Q: What does PET-OMAD-S+D3(BJ) (machine-learned potential) give for Zn2HgS2Se in R3m?
A: The elastic stiffness constant C44 is 16.59 GPa, the Voigt-Reuss-Hill Poisson ratio ν_VRH is 0.357, the longitudinal wave speed c_L in a polycrystal is 3.986 km s⁻¹, the aggregate shear-wave velocity V_S is 1.878 km s⁻¹ and the θ_D from elastic constants is 226.6 K.

Task: estimate the r2SCAN meta-GGA result for MoGaYO6 in P2_1/c.
Answer: volume per atom 11.6 Å³ per atom